BEEF-vdW predicts that zirconium cobalt boride (ZrCo3B) in #221 has a cell volume of 58.34 Å³ and a number of atoms in the cell of 5.
DFT-r2SCAN gives indium scandium oxide (InScO3) in #161 a volume of the conventional unit cell (hexagonal axes, 30 atoms) of 366.8 Å³ and a volume per atom of 12.23 Å³.
vdW-DF-cx gives orthorhombic α-copper(I) thiocyanate a unit cell volume (32 atoms) of 509.8 Å³.
DFT-r2SCAN predicts that PtGa3 in Cmcm has a unit cell volume (Z = 4) of 266.6 Å³ and a volume per atom of 16.66 Å³.